Calculated properties

Crystal & Space group & Theory & Bulk modulus B_0 [GPa] \\
\hline
AuPtIr3Ta & C2/m & r2SCAN & 272 \\
BiCdO3 & R3 & r2SCAN & 116 \\
CePt12 & I4/mmm & PBEsol & 238 \\
Zn2Nb & I4/mmm & HSE06 & 126 \\
BiLu2O2 & I4/mmm & r2SCAN & 81 \\
ReNaKH9 & Pnma & r2SCAN & 23 \\
PdNi3TiHf2As4 & Pm & r2SCAN & 146 \\
Ta2PdPt & Cmmm & r2SCAN & 245 \\
In2SrSe2S2 & Cccm & r2SCAN+rVV10 & 37 \\
Ba2AgO2F & R-3m & r2SCAN & 50 \\
Cd3Y & Cmcm & r2SCAN+rVV10 & 67 \\
BiMg3 & Pm-3m & r2SCAN & 43 \\